Simulation summary

V₄CrCo (P4/mmm)
functional: r²SCAN
volume scaling exponent of the magnetic moment: 6.45
bulk modulus: 168 GPa

VSn2 (Fddd)
functional: r²SCAN
volume scaling exponent of the magnetic moment: 5.09
bulk modulus: 67.5 GPa

Ti₂CrB₆ (P6/mmm)
functional: r²SCAN
volume scaling exponent of the magnetic moment: 1.89
bulk modulus: 244 GPa

Fe₂Ni₉Sn (P4/mmm)
functional: r²SCAN
volume scaling exponent of the magnetic moment: 0.50
bulk modulus: 200 GPa

TaNb₂V (P4/mmm)
functional: r²SCAN
volume scaling exponent of the magnetic moment: 5.42

PbYbCuSe₃ (Cmcm)
functional: r²SCAN
volume scaling exponent of the magnetic moment: -0.10
bulk modulus: 43.3 GPa

MgIrAsO₆ (P-31c)
functional: r²SCAN
volume scaling exponent of the magnetic moment: 0.23
bulk modulus: 132 GPa